{"formula": "AgWO4", "sg": "P2/c", "xc": "DFT-r2SCAN", "dNN(W–O) [Å]": 1.80, "dNN(Ag–O) [Å]": 2.10}